| Crystal | Space group | System | Functional | Remark | Result |
|---|---|---|---|---|---|
| MgZn2S2Se | I-4m2 | - | PBEsol | - | lowest Γ-point phonon frequency excluding acoustic modes (imaginary reported as negative) 74.70 1/cm; mean high-frequency relative permittivity 5.714; directionally averaged lattice thermal conductivity κL at 300 K 12.43 W/m·K; lattice thermal conductivity κ⊥ (normal to c) at 300 K 13.85 W/m·K; κl,avg (300 K, no isotope scattering) 12.83 W/m·K; long-wavelength index of refraction (isotropic average) 2.390 |
| trigonal CaCl6KMo | P-31c | - | r2SCAN+U+rVV10 | - | saturation magnetization 0.13 T |
| rhombohedral AlAsBa2Pt6 | R-3m | - | r2SCAN | - | NN Pt–As separation 2.46 angstrom; NN Pt–Al separation 2.52 angstrom; NN Ba–Pt separation 3.29 angstrom |
| GaN | - | Ca–F complex (Ca_Ga–F_N) | r2SCAN | - | metastable (-1/0) defect level above the top of the valence band 2.35 eV |
| trigonal F2O6S2Zn | P-3 | - | r2SCAN+rVV10 | - | C15 -0.7 GPa |
| trigonal FrNaRbSb | P-3m1 | Sb-121 Mossbauer data | r2SCAN+rVV10 | - | isomeric shift of Sb referred to InSb 0.86 mm/s; Mössbauer quadrupole coupling of antimony 0.16 mm/s; electric field gradient Vzz at Sb -0.36 ×10²¹ V/m²; EFG asymmetry parameter η at the Sb site 0.00 |
| orthorhombic AsCaMgSbSr | Cmc21 | H interstitial defect, at the defect's most favorable μ limit | r2SCAN+rVV10 with HSE06 band edges | - | formation energy for EF in the middle of the band gap 1.35 eV |
| monoclinic BaO3Te | P21/m | native O interstitial | HSE06 | - | (0/+1) defect level above the top of the valence band 1.04 eV; (0/+1) defect level below the bottom of the conduction band 2.86 eV; (-1/0) defect level above the top of the valence band 1.72 eV; (-1/0) defect level below the bottom of the conduction band 2.17 eV; (-2/-1) defect level above the top of the valence band 2.34 eV; (-2/-1) defect level below the bottom of the conduction band 1.56 eV |
| orthorhombic GeMn6V5 | Cmmm | (010) slab, film thickness 12.0 Å | r2SCAN | doubtful | near-Fermi-level density of states (DOS, window half-width ≈ 0.2 eV) 0.543 states/eV per atom; spin polarization P close to the Fermi level -1.58 %; maximum atom-resolved spin moment 3.559 Bohr magnetons |
| rhombohedral Fe6Ge4Zr | R-3m | (10-11) slab, terminated by a half layer of Zr, with Fe beneath | r2SCAN | - | local magnetic moment of the topmost Fe atoms 2.92 Bohr magnetons |
| tetragonal Nb4Ta3Zn | P4/mmm | - | r2SCAN | - | unscreened free-carrier plasma energy ħω_p 5.64 eV; minimum unscreened plasma energy over polarizations 3.83 eV; lowest bulk plasmon energy 20.29 eV; −ε′/ε″ (633 nm) 0.35; solar energy absorption of an opaque layer 34 %; visible light transmittance of a 10 nm film 23 % |
| rhombohedral O6ScY3 | R-3 | electron transport | r2SCAN with spin–orbit coupling | - | Seebeck coefficient S at T = 300 K and doping concentration 1e+18 cm⁻³ -429 μV K⁻¹; Seebeck coefficient S at T = 300 K and doping concentration 1e+19 cm⁻³ -236 μV K⁻¹; Seebeck coefficient S at T = 300 K and doping concentration 1e+20 cm⁻³ -86 μV K⁻¹; Seebeck coefficient S at T = 300 K and doping concentration 1e+21 cm⁻³ -82 μV K⁻¹ |